DFT results

crystal, symmetry, functional, remark, result
Cu3NbO4, "I-42m, no. 121", HSE06 + SOC, -, undoped Seebeck coefficient (900 K) -669 μV/K
CdZnTe2, "P-4m2, no. 115", r2SCAN + SOC, -, "undoped Seebeck coefficient (a, 600 K) -666 μV/K; undoped Seebeck coefficient (a, 900 K) -436 μV/K; undoped Seebeck coefficient (c, 600 K) -661 μV/K; undoped Seebeck coefficient (c, 900 K) -419 μV/K"
LaSF, P4/nmm, r2SCAN + SOC, -, "undoped Seebeck coefficient (a, 900 K) -657 μV/K; undoped Seebeck coefficient (c, 900 K) -222 μV/K"
Cu2CdGeSeS3, "Cm, no. 8", r2SCAN + SOC, "The undoped crystal's own electrons and holes change the coefficient by 10 μV/K or more up to 10¹⁸ per cm³ at 600 K and up to 10¹⁹ at 900 K, and the second set's often at heavier doping and lower temperature too. Those values, of which some even have their sign reversed, hang on the gap, and on giving electrons and holes the same relaxation time. r2SCAN usually makes a gap too narrow. HSE06 gives these bands a gap of 1.40 eV", undoped Seebeck coefficient (600 K) -339 μV/K; undoped Seebeck coefficient (900 K) -216 μV/K